Simulation summary

At the r²SCAN+rVV10 level, yttrium pyrogermanate (Y2Ge2O7) in C2/m, no. 12 shows a density of 4.70 g/cm³, an energy above competing phases of 54 meV/atom and a cohesive energy of 6.22 eV/atom. According to r²SCAN+D4, AlGeSe3 in R-3, no. 148 has a density of 4.80 g/cm³ and an energy above competing phases of 6 meV/atom. According to r²SCAN+rVV10, amorphous Si79Al12Zr9 oxynitride with 66% N (remark: a learned potential made the glass) has a density of 3.20 g/cm³. According to r²SCAN+D3(BJ), NbW3O8 (niobium tungsten oxide) in R3m, no. 160 has a density of 9.224 g/cm³, a mean distance to the nearest neighbour of 2.028 Å, a lattice constant a of 5.706 Å, a lattice constant c of 14.80 Å, a mean distance from Nb to its 6 nearest neighbours of 2.073 Å and a mean distance from W to its 6 nearest neighbours of 2.028 Å. At the HSE06+D3 level, CCl3F3Sn in C2/m shows a density of 2.452 g/cm³, a mean distance to the nearest neighbour of 1.807 Å, a lattice constant a of 12.75 Å, a lattice constant b of 9.269 Å, a lattice constant c of 6.743 Å and a β of the conventional cell of 91.13 °. According to r2SCAN meta-GGA, pyrochlore In2Mn2O7 has a density of 6.53 g/cm³, an energy above competing phases of -15 meV/atom and a cohesive energy of 4.78 eV/atom. According to r2SCAN meta-GGA, TaAu2 in Immm has a density of 18.53 g/cm³, a mean distance to the nearest neighbour of 2.807 Å, a lattice constant a of 2.936 Å, a lattice constant b of 4.152 Å, a lattice constant c of 8.451 Å and a mean distance from the Au site to its 12 nearest neighbours of 2.898 Å. According to r2SCAN meta-GGA, LaWO4 (lanthanum tungsten oxide) in I41/a, no. 88 has a density of 7.482 g/cm³, a mean distance to the nearest neighbour of 1.956 Å, a lattice constant a of 5.449 Å, a lattice constant c of 11.56 Å and a mean distance from the W site to its 4 nearest neighbours of 1.855 Å. According to r2SCAN meta-GGA, TiRu3O8 in Immm has a density of 6.28 g/cm³, an energy above competing phases of 43 meV/atom, a cohesive energy of 5.54 eV/atom and a states at Fermi level of 0.21 per eV per atom. At the DFT (PBEsol) level, inverse Heusler CoFe2Ge (-2% biaxial strain in the (110) plane) shows a density of 9.264 g/cm³, a mean distance to the nearest neighbour of 2.389 Å, a shortest distance from Co to its first shell of neighbours of 2.388 Å, a longest distance from Co to its first shell of neighbours of 2.452 Å and a strain normal to the (110) plane of 1.631 %. At the r2SCAN meta-GGA level, PuSbTe in P4/nmm, no. 129 shows a density of 9.36 g/cm³, an energy above competing phases of -85 meV/atom, a cohesive energy of 3.84 eV/atom and a states at Fermi level of 0.15 per eV per atom. At the r2SCAN meta-GGA level, the Li-Ag compound Li5Ag3 in Cmmm, no. 65 shows a density of 4.646 g/cm³, a mean distance to the nearest neighbour of 2.734 Å, a lattice constant a of 6.724 Å, a lattice constant b of 8.729 Å, a lattice constant c of 4.364 Å and a mean distance from the Li site to its 12 nearest neighbours of 2.867 Å. At the r²SCAN+rVV10 level, Ti(CO3)2 in P63/mmc shows a density of 2.52 g/cm³, an energy above competing phases of 206 meV/atom and a cohesive energy of 6.00 eV/atom. According to r²SCAN+rVV10, AgMn2GaTe4 in C2 has a density of 5.80 g/cm³, an energy above competing phases of 69 meV/atom and a cohesive energy of 3.26 eV/atom. At the DFT (PBEsol) level, the Ca-Hg compound CaHg2 in Imma, no. 74 shows a density of 10.03 g/cm³, a mean distance to the nearest neighbour of 2.989 Å, a lattice constant a of 4.900 Å, a lattice constant b of 7.024 Å, a lattice constant c of 8.486 Å and a mean distance from the Hg site to its 10 nearest neighbours of 3.185 Å. At the r2SCAN meta-GGA level, the Dy-Zr-Hg compound DyZrHg2 in Fm-3m, no. 225 shows a density of 11.67 g/cm³, an energy above competing phases of 83 meV/atom and a states at Fermi level of 0.54 per eV per atom. At the r2SCAN meta-GGA level, the Mg-Mn-Ni-Rh compound Mg3MnNi3Rh in R-3m, no. 166 shows a density of 6.22 g/cm³, an energy above competing phases of 66 meV/atom, a cohesive energy of 3.70 eV/atom and a states at Fermi level of 0.38 per eV per atom. According to r2SCAN meta-GGA, the Fe-Co compound Fe4Co5 in I4/mmm, no. 139 has a density of 8.42 g/cm³, an energy above competing phases of -2 meV/atom, a cohesive energy of 4.90 eV/atom and a states at Fermi level of 0.33 per eV per atom. At the r²SCAN+U level, Mo8O21 in R-3m shows a density of 3.67 g/cm³ and an energy above competing phases of 46 meV/atom. At the r2SCAN meta-GGA level, Na2AgP (sodium silver phosphide) in Cmcm, no. 63 shows a density of 3.573 g/cm³, a mean distance to the nearest neighbour of 2.703 Å, a lattice constant a of 8.618 Å, a lattice constant b of 7.149 Å, a lattice constant c of 5.577 Å and a mean distance from the P site to its 2 nearest neighbours of 2.438 Å. At the r²SCAN+rVV10 level, BiI2F in P-3m1, no. 164 shows a density of 6.87 g/cm³, an energy above competing phases of 192 meV/atom and a cohesive energy of 2.63 eV/atom. According to r²SCAN+rVV10, VTe5 (vanadium telluride) in Cmcm, no. 63 has a density of 6.03 g/cm³. At the r2SCAN meta-GGA level, Y4C2Cl5 in Immm, no. 71 shows a density of 3.92 g/cm³, an energy above competing phases of 77 meV/atom, a cohesive energy of 5.33 eV/atom and a states at Fermi level of 0.16 per eV per atom. According to r2SCAN meta-GGA, KNi6O12 (potassium nickel oxide) in I4/m, no. 87 has a density of 5.08 g/cm³, an energy above competing phases of 5 meV/atom, a cohesive energy of 4.36 eV/atom and a states at Fermi level of 0.38 per eV per atom. At the r²SCAN+U+rVV10 level, HoCoFeCl7 (holmium cobalt iron chloride) in P63mc, no. 186 shows a density of 3.17 g/cm³ and an energy above competing phases of 206 meV/atom. At the r2SCAN meta-GGA level, lithia (Li2O) in P63/mmc, no. 194 shows a density of 2.17 g/cm³, an energy above competing phases of 192 meV/atom and a cohesive energy of 3.79 eV/atom. In experiments on Li2O (Fm-3m), the density is 2 g/cm³ (293 K) and the cohesive energy is 3.99 eV per atom (atomization enthalpy at 298 K, from measured heats, thermochemical cycle). At the a learned potential level, melt-quenched amorphous Se36.4Te28.6Sb24Si11 shows a density of 4.832 g/cm³ and a number density of 29.831 atoms/nm³. At the r2SCAN meta-GGA level, C14 ZrAl2 in P63/mmc shows a density of 4.58 g/cm³, an energy above competing phases of -56 meV/atom, a cohesive energy of 4.90 eV/atom and a states at Fermi level of 0.30 per eV per atom. When it is measured, the density is 4.561 g/cm³ (X-ray density). At the HSE06 hybrid DFT level, CdTiWO6 (cadmium titanium tungsten oxide) in P312, no. 149 shows a density of 6.685 g/cm³, a mean distance to the nearest neighbour of 1.960 Å, a lattice constant a of 5.106 Å, a lattice constant c of 4.841 Å and a mean distance from the W site to its 6 nearest neighbours of 1.908 Å. According to DFT-LDA, Hf2B3 (hafnium boride) in Cmcm, no. 63 has a density of 12.16 g/cm³, an energy above competing phases of 22 meV/atom and a states at Fermi level of 0.32 per eV per atom. At the r²SCAN+rVV10 level, amorphous Al63Hf15Zr15Y7 oxynitride with 40% N (remark: a learned potential made the glass) shows a density of 4.93 g/cm³. According to r2SCAN meta-GGA, ordered Cs0.5Na0.5InBr2 in P2/m, no. 10 has a density of 3.882 g/cm³, a mean distance to the nearest neighbour of 3.225 Å, a lattice constant a of 8.165 Å, a lattice constant b of 4.735 Å, a lattice constant c of 8.293 Å and a β of the conventional cell of 109.8 °.